{"compound": "Cu2MnTi3Se8", "space_group": "R-3m", "method": "r²SCAN", "remark": "metallic, and in good metals electrons carry most of the heat", "bulk over shear modulus": 2.61, "longitudinal sound speed [km/s]": 4.58, "transverse sound speed [km/s]": 2.31, "mean sound speed [km/s]": 2.59, "Debye temperature [K]": 280, "minimum lattice thermal conductivity [W/(m K)]": 0.67}
{"compound": "Na15Pb4", "space_group": "I-43d", "method": "r²SCAN", "remark": "metallic, and in good metals electrons carry most of the heat", "bulk over shear modulus": 1.80, "longitudinal sound speed [km/s]": 2.74, "transverse sound speed [km/s]": 1.55, "mean sound speed [km/s]": 1.73, "Debye temperature [K]": 165, "minimum lattice thermal conductivity [W/(m K)]": 0.33}